| Formula | Space group | Functional | Tr(ε_∞)/3 |
|---|---|---|---|
| Y3VO7 | C2221 | DFT-r2SCAN | 5.22 |
| RbSbB2O6 | Pmn21 | DFT-r2SCAN | 2.78 |